Calculated properties

Within r²SCAN, WCr$_5$ (Cmmm) is found to have a cell volume (Z = 2) of 159.0 Å³ and a volume per atom of 13.25 Å³. InAl$_2$N$_3$ (P$\bar{3}$m1) was studied in PET-OMat-S (machine-learned potential), where its cell volume equals 59.53 Å³ and its number of atoms in the cell equals 6. EuZn (P4/mmm) was studied in r²SCAN, where its cell volume equals 51.70 Å³, its number of atoms in the cell equals 2 and its volume per atom equals 25.85 Å³. CrMoO6 (P21/c) was studied in r²SCAN, where its cell volume (32 atoms) equals 483.8 Å³. SrNiAs2 (Cmcm) was studied in r²SCAN, where its unit cell volume equals 319.2 Å³, its number of formula units Z equals 4 and its volume per atom equals 19.95 Å³. Within rMS-RPBEl, La$_2$PtRhP$_2$ (P$\bar{6}$m2) is found to have a cell volume of 124.8 Å³ and a number of atoms in the cell of 6. Within rev-vdW-DF2, BaZnSb2 (P4/nmm) is found to have a conventional cell volume of 247.9 Å³ and a number of formula units Z of 2. RhPoBr (C2/m) was studied in PET-MAD-S 1.6+D3(BJ) (machine-learned potential), where its volume of the conventional unit cell (Z = 4) equals 301.3 Å³ and its volume per atom equals 25.11 Å³. ErSiO (R$\bar{3}$m) was studied in HSE06, where its cell volume (hexagonal axes) equals 299.9 Å³ and its number of atoms in the cell equals 18. TlAu3Te2 (P-3m1) was studied in r2SCAN+rVV10, where its unit cell volume (6 atoms) equals 181.2 Å³. Mg$_6$GeO$_8$ (Fm$\bar{3}$m) was studied in r²SCAN, where its unit cell volume (60 atoms) equals 589.8 Å³ and its volume per atom equals 9.831 Å³. Within HSE06, Mg$_2$SeTe (P3m1) is found to have a volume of the unit cell of 119.6 Å³ and a number of atoms in the cell of 4. ZrVCl6 (P-31c) was studied in r2SCAN+U+rVV10, where its unit-cell volume equals 394.1 Å³ and its number of atoms in the cell equals 16. BaSrHfTiO6 (F-43m) was studied in PBE, where its volume of the conventional unit cell equals 542.4 Å³ and its number of formula units Z equals 4. Tl$_2$CaMn$_2$Te$_4$ (C2/m) was studied in PET-OMat-S (machine-learned potential), where its unit cell volume (18 atoms) equals 603.8 Å³. KCdFBr$_2$ (P2$_1$/m) was studied in r²SCAN, where its cell volume equals 286.4 Å³ and its number of atoms in the cell equals 10. Within PBEsol, Nb$_3$MnZn$_2$C (Fd$\bar{3}$m) is found to have a cell volume (112 atoms) of 1540 Å³ and a volume per atom of 13.75 Å³. Within PBEsol, SnGe (P6$_3$mc) is found to have a cell volume of 114.0 Å³ and a number of atoms in the cell of 4. Sn$_4$TeSe$_7$ (P3m1) was studied in r2SCAN+rVV10, where its cell volume (12 atoms) equals 326.4 Å³. ZrNiP (P$\bar{6}$m2) was studied in PET-OMat-S (machine-learned potential), where its volume of the unit cell (3 atoms) equals 44.43 Å³. Within SevenNet-l3i5 (machine-learned potential), ZrRuN$_2$ (R$\bar{3}$m) is found to have a unit cell volume (hexagonal axes) of 135.2 Å³ and a number of atoms in the cell of 12. NaNd(SeO4)2 (I-4m2) was studied in r²SCAN, where its unit cell volume equals 337.7 Å³ and its number of formula units Z equals 2. Cs$_3$Na$_2$AgF$_9$ (P$\bar{3}$m1) was studied in r²SCAN, where its unit-cell volume equals 266.4 Å³ and its number of formula units Z equals 1. Within MACE-MPA-0 (machine-learned potential), HfMo2CrN4 (P3m1) is found to have a unit cell volume of 81.55 Å³ and a number of formula units Z of 1. Within LDA, TiTaWMo (Cmm2) is found to have a volume of the unit cell (8 atoms) of 125.4 Å³ and a volume per atom of 15.67 Å³. Within rev-vdW-DF2, TiCrCl$_6$ (R3) is found to have a unit cell volume (hexagonal axes, Z = 3) of 550.3 Å³. Within SevenNet-0 (machine-learned potential), PbRuO$_3$ (I4/mcm) is found to have a cell volume V of 255.0 Å³ and a number of formula units Z of 4. Sc$_2$PdGa$_3$ (P3m1) was studied in OFR2, where its volume of the conventional unit cell (Z = 1) equals 106.0 Å³ and its volume per atom equals 17.67 Å³. AuCu2 (I4/mmm) was studied in MACE-MPA-0 (machine-learned potential), where its unit cell volume equals 84.83 Å³ and its number of atoms in the cell equals 6. Within MACE-MPA-0 (machine-learned potential), Sr$_2$HfSnO$_6$ (C2/m) is found to have a unit-cell volume of 275.4 Å³ and a number of formula units Z of 2. Within r²SCAN, Zr$_2$Al$_3$C$_4$ (P6$_3$/mmc) is found to have a volume of the conventional unit cell of 215.6 Å³, a number of atoms in the cell of 18 and a volume per atom of 11.98 Å³. Within PBE, CaGe (Cmcm) is found to have a unit cell volume of 201.1 Å³ and a number of formula units Z of 4.